monoclinic Nb2NiBi (P21/m) by r2SCAN meta-GGA -> cell volume 146.4 Å³, number of atoms in the cell 8